First-principles data

Crystal, Symmetry, Case, Theory, Remark, Result
TaV3Mo8, Cmmm, -, DFT (r2SCAN), -, V–Mo nearest-neighbor distance 2.60 angstrom; distance between nearest molybdenum atoms 2.70 angstrom; Ta–Mo nearest-neighbor distance 2.74 angstrom
Y2RuAg, P4/mmm, -, DFT (r2SCAN), -, CIE L* 76; CIE a* 1; yellowness (b*) 5; CIELAB chroma C* 5
P213 RuSi(110) on Amm2 BaTiO3(010), -, -, r2SCAN+rVV10 with HSE06 band edges, -, valence band offset Ev(RuSi) − Ev(BaTiO3) 3.15 eV; conduction band offset Ec(RuSi) − Ec(BaTiO3) 0.334 eV
ZnH2C4O4, C2/c, holes, r2SCAN + SOC, "The holes are so heavy that they may hop rather than move in bands, which the calculation assumes", thermopower at 300 K for a doping level of 1e+18 cm⁻³ 793 uV/K; thermopower at 300 K for a doping level of 1e+19 cm⁻³ 595 uV/K; thermopower at 300 K for a doping level of 1e+20 cm⁻³ 396 uV/K; thermopower at 300 K for a doping level of 1e+21 cm⁻³ 199 uV/K